Calculated properties

crystal  symmetry  theory  result
NbCsSBr₄  C2, No. 5  r2SCAN meta-GGA  unit cell volume 485.4 Å³; number of atoms in the cell 14
NbTaLu₂O₈  C2, No. 5  r2SCAN meta-GGA  unit cell volume 285.8 Å³; number of atoms in the cell 24
V2Cr2GaSe8  Imm2  r2SCAN meta-GGA  unit-cell volume (26 atoms) 557.5 Å³
LiBaF3  Pm-3m  PW91  cell volume V 65.98 Å³; number of formula units Z 1